First-principles data

At the PET-OMat-S (machine-learned potential) level, HfTi7B4N4 in Cm shows a unit cell volume of 334.9 Å³ and a number of formula units Z of 2.

According to r2SCAN+U, Li2PaPuCl8 in P-1 has a cell volume of 347.3 Å³ and a number of atoms in the cell of 12.

According to PET-MAD-S 1.6 (machine-learned potential), TaNbN2 in P3m1 has a conventional cell volume of 51.83 Å³, a number of formula units Z of 1 and a volume per atom of 12.96 Å³.

According to DFT (PBEsol), PdGaF6 in P-1 has a volume of the unit cell of 98.92 Å³, a number of atoms in the cell of 8 and a volume per atom of 12.37 Å³.

According to r2SCAN meta-GGA, Sc8InSeS11 in P-3m1 has a unit cell volume (21 atoms) of 508.2 Å³ and a volume per atom of 24.20 Å³.

At the r2SCAN+rVV10 level, BaYAgTe3 in Cmcm shows a cell volume of 769.2 Å³ and a number of formula units Z of 4.

At the PET-MAD-S 1.6 (machine-learned potential) level, In2Al2PAs3 in P3m1 shows a volume of the conventional unit cell (8 atoms) of 199.4 Å³.

According to HSE06 hybrid DFT, BiNbO4 in C2/c has a volume of the conventional unit cell of 313.8 Å³ and a number of formula units Z of 4.